DFT results

| Formula | Space group | Functional | Result |
|---|---|---|---|
| Y₄NiAl | F4̄3m, no. 216 | DFT (r2SCAN) | elastic stiffness C11 94.1 GPa; elastic stiffness C12 44.7 GPa; elastic stiffness C44 28.7 GPa |
| Rh2Sb | Pnma | DFT (r2SCAN) | elastic stiffness C44 44.8 GPa; elastic stiffness C55 51.7 GPa; elastic stiffness C66 72.1 GPa |
| LaCuGa2Al4 | P4/mmm | DFT (r2SCAN) | elastic stiffness C11 139 GPa; elastic stiffness C12 54.4 GPa; elastic stiffness C13 60.1 GPa; elastic stiffness C33 165 GPa; elastic stiffness C44 72.2 GPa; elastic stiffness C66 57.1 GPa |
| C20H14N6PdS4 | P-1 | r2SCAN+rVV10 | elastic stiffness C44 5.9 GPa; elastic stiffness C55 8.4 GPa; elastic stiffness C66 6.1 GPa; elastic stiffness C14 -1.0 GPa; elastic stiffness C15 3.3 GPa; elastic stiffness C16 -5.6 GPa |
| BaPd₄In₂Sn | R3̄m, no. 166 | DFT (r2SCAN) | elastic stiffness C11 119 GPa; elastic stiffness C12 84.9 GPa; elastic stiffness C13 40.5 GPa; elastic stiffness C33 80.7 GPa; elastic stiffness C44 18.5 GPa; elastic stiffness C14 -2.9 GPa |
| C6H9F6NdO9 | P-1 | r2SCAN+rVV10 | elastic stiffness C45 2.1 GPa; elastic stiffness C46 -5.0 GPa; elastic stiffness C56 -0.2 GPa |
| LaYRu₂Sn₂ | Cm, no. 8 | DFT (r2SCAN) | elastic stiffness C46 10.7 GPa |
| MnPO3F·2H2O | P-1 | r2SCAN+U+rVV10 | elastic stiffness C24 0.5 GPa; elastic stiffness C25 -4.4 GPa; elastic stiffness C26 -4.4 GPa; elastic stiffness C34 8.6 GPa; elastic stiffness C35 -3.9 GPa; elastic stiffness C36 5.9 GPa |
| NbIrSe₄ | Pmn2₁, no. 31 | r2SCAN+rVV10 | elastic stiffness C44 4.2 GPa; elastic stiffness C55 19.2 GPa; elastic stiffness C66 47.1 GPa |
| PNF₂ | Cmc2₁, no. 36 | r2SCAN+rVV10 and r2SCAN | elastic stiffness C44 13.6 GPa; elastic stiffness C55 2.5 GPa; elastic stiffness C66 2.4 GPa |
| Ti₆BiSb | Amm2, no. 38 | DFT (r2SCAN) | elastic stiffness C11 206 GPa; elastic stiffness C12 84.5 GPa; elastic stiffness C13 51.2 GPa; elastic stiffness C22 171 GPa; elastic stiffness C23 78.5 GPa; elastic stiffness C33 184 GPa |
| Zr₆AgIn₅ | Cmmm, no. 65 | DFT (r2SCAN) | elastic stiffness C44 80.1 GPa; elastic stiffness C55 81.6 GPa; elastic stiffness C66 38.4 GPa |
| Cu₂(SeO₃)₂·H₂O | P2₁/c, no. 14 | DFT (r2SCAN) | elastic stiffness C46 1.6 GPa |
| Al2GeO4 | Ama2 | DFT (r2SCAN) | elastic stiffness C11 136 GPa; elastic stiffness C12 35.9 GPa; elastic stiffness C13 43.4 GPa; elastic stiffness C22 87.3 GPa; elastic stiffness C23 15.8 GPa; elastic stiffness C33 163 GPa |
| Ti2MoGe2 | P4/mbm | DFT (r2SCAN) | elastic stiffness C11 267 GPa; elastic stiffness C12 189 GPa; elastic stiffness C13 96.7 GPa; elastic stiffness C33 245 GPa; elastic stiffness C44 117 GPa; elastic stiffness C66 108 GPa |
| HoNi4As2 | P42/mnm | DFT (r2SCAN) | elastic stiffness C11 226 GPa; elastic stiffness C12 122 GPa; elastic stiffness C13 129 GPa; elastic stiffness C33 265 GPa; elastic stiffness C44 81.5 GPa; elastic stiffness C66 80.8 GPa |